{"formula": "Co₃Fe", "sg": "#59", "xc": "MEAM (force field)", "unit cell volume (16 atoms) [Å³]": 181.0}
{"formula": "BiPbSc₃Te", "sg": "#186", "xc": "r2SCAN+rVV10", "unit cell volume (Z = 2) [Å³]": 319.2}
{"formula": "La₂CCl₂", "sg": "#166", "xc": "r2SCAN+D4", "unit cell volume (hexagonal axes, 15 atoms) [Å³]": 396.4}
{"formula": "calcite-type GaBO₃", "sg": "#167", "xc": "PBEsol", "unit cell volume (hexagonal axes) [Å³]": 258.1, "number of formula units Z": 6}